DFT results

At the LDA level, Hg<sub>Au</sub> (next to 7 Au and 3 In) in In<sub>3</sub>Au<sub>7</sub> (space group P-3c1, no. 165) (site fraction 1/42) shows an average DOS within approximately ±0.4 eV of the Fermi level of 0.262 states/eV per atom.
According to r2SCAN+SOC, C<sub>i</sub><sup>0</sup> in InSrBa<sub>2</sub> (space group P4mm, no. 99) (32-atom host supercell) has an average DOS within approximately ±0.4 eV of the Fermi level of 1.038 states/eV per atom.
According to PBEsol, Cd<sub>Ag</sub> in Ag<sub>3</sub>CrSe<sub>4</sub> (space group P-43m, no. 215) (16.7% Cd-doped) has an average DOS within approximately ±0.4 eV of the Fermi level of 0.318 states/eV per atom, a spin polarization ratio near the Fermi energy of 70.14 %, a M<sub>tot</sub> per cell of 3.022 μB and a maximum local spin moment of 1.785 μB.
At the SCAN+rVV10 level, V<sub>Pt</sub><sup>0</sup> in AgPtF<sub>6</sub> (space group R-3, no. 148) (32-atom host supercell) shows an average DOS within approximately ±0.4 eV of the Fermi level of 0.768 states/eV per atom.